DFT results

compound; space group; theory; theoretical gap of one spin [eV]
rhombohedral Rb2Cd3ScF12; R-3m, no. 166; DFT-HSE06; 6.60